Calculated properties

TiMo2 (P-3m1), (11-20) surface, 8.8 Å film by DFT (r2SCAN) -> vacuum work function 4.43 eV
tetragonal Y₃ScAl₄ intermetallic (P4/mmm, no. 123), (101) surface, top layer Y, then Al and Sc by DFT (r2SCAN) -> vacuum work function 3.40 eV
Sr2PtIn2 (C2/m), (100) surface, ending in In over Sr and In by DFT (r2SCAN) -> vacuum work function 3.18 eV
trigonal barium digermanide (P-3m1, no. 164), (01-11) surface by DFT (r2SCAN) -> vacuum work function 3.36 eV
trigonal Sc₃AsP₂ (P-3m1, no. 164), (10-12) surface, top layer Sc₃AsP₂, then Sc₃AsP₂ by DFT (r2SCAN) -> vacuum work function 4.36 eV
tetragonal Th₂Tl intermetallic (I4/mcm, no. 140), (101) surface by DFT (r2SCAN) -> vacuum work function 3.25 eV
In5Pb2Te2 (P4/nmm), (110) surface by r²SCAN+rVV10 -> vacuum work function 3.91 eV
MgCu2-type BaPt₂, (100) surface, top layer a half-occupied layer of Pt, then Ba by DFT (r2SCAN) -> vacuum work function 2.84 eV
tetragonal ZrGa intermetallic (I4₁/amd, no. 141), (112) surface by DFT (r2SCAN) -> vacuum work function 4.32 eV
BaCuZn2 (R3m), (11-20) surface, 8.6 Å film by DFT (r2SCAN) -> vacuum work function 2.83 eV
kappa-phase Zr₉Mo₄O₃, (10-10) surface, top layer 2 Zr, then Zr₄Mo by DFT (r2SCAN) -> vacuum work function 3.17 eV
cubic LuRu₂Sn intermetallic (Fm-3m, no. 225), (210) surface by DFT (r2SCAN) -> vacuum work function 3.95 eV
LaHfPd6 (Fm-3m), (100) surface by DFT (r2SCAN) -> vacuum work function 4.08 eV
tetragonal Ta₃Au₄ intermetallic (I4/mmm, no. 139), (001) surface by DFT-PBEsol -> vacuum work function 4.29 eV
cubic AlTi₄Se₈ (aluminum titanium selenide) (F-43m, no. 216), (100) surface by DFT (r2SCAN) -> vacuum work function 4.98 eV
orthorhombic Tb₆Al₃Sb (terbium aluminum antimonide) (Pmc2₁, no. 26), (110) surface by DFT (r2SCAN) -> vacuum work function 3.59 eV
orthorhombic SrMg₅Sn₂ intermetallic (Immm, no. 71), (103) surface by DFT (r2SCAN) -> vacuum work function 3.94 eV
orthorhombic BaCo₂Ga₅ intermetallic (Immm, no. 71), (010) surface, film thickness 10.3 Å by N12 -> vacuum work function 3.41 eV
TmRh3B (Pm-3m), (110) surface, ending in half a plane of Rh over TmRhB by DFT (r2SCAN) -> vacuum work function 4.12 eV
cubic La₄As₃ (lanthanum arsenide) (I-43d, no. 220), (110) surface, top layer LaAs, then 2 La by r²SCAN+rVV10 -> vacuum work function 2.94 eV
monoclinic La₄GaTe₃ (lanthanum gallium telluride) (P2/c, no. 13), (121) surface by DFT (r2SCAN) -> vacuum work function 3.02 eV
monoclinic In₆GaSn₂ intermetallic (C2/m, no. 12), (100) surface, film thickness 18.6 Å by DFT (LDA) -> vacuum work function 4.31 eV
tetragonal TaNb₂ intermetallic (I4/mmm, no. 139), (103) surface by DFT (r2SCAN) -> vacuum work function 4.65 eV
L12 VRh₃, (111) surface, film thickness 8.7 Å by hybrid DFT (HSE06) -> vacuum work function 5.03 eV
monoclinic Pd₂AsTe (P2₁/c, no. 14), (010) surface, film thickness 6.4 Å by DFT (r2SCAN) -> vacuum work function 5.02 eV
orthorhombic TiNb₂ intermetallic (Cmcm, no. 63), (001) surface by DFT-PBEsol -> vacuum work function 4.62 eV
Mg2PtHg (Fm-3m), (311) surface by DFT (r2SCAN) -> vacuum work function 4.06 eV
orthorhombic barium cobaltate (Cmcm, no. 63), (100) surface, film thickness 5.7 Å by vdW-DF-C09 (remark: doubtful) -> vacuum work function 3.02 eV
hexagonal ThGa₃ intermetallic (P6₃/mmc, no. 194), (20-21) surface by DFT (r2SCAN) -> vacuum work function 3.96 eV
Y3C (R-3m), (11-20) surface, 8.9 Å film by rMS-RPBEl -> vacuum work function 2.79 eV
tetragonal Sc₂Mg₂CuAgAu₂ (P-4m2, no. 115), (001) surface, top layer ScMg, then CuAu by DFT (r2SCAN) -> vacuum work function 3.37 eV
HfMoZn4 (F-43m), (100) surface by DFT (r2SCAN) -> vacuum work function 4.28 eV